First-principles data

crystal & space group & functional & result \\
\hline
monoclinic CrNbI6 & Cm & hybrid DFT (HSE06) & computed Eg (direct) 0.84 eV \\
cubic magnesium hexafluorogermanate (MgGeF6) & Fm-3m & hybrid DFT (HSE06) & computed Eg (direct) 8.37 eV; computed band gap including spin-orbit coupling 8.36 eV \\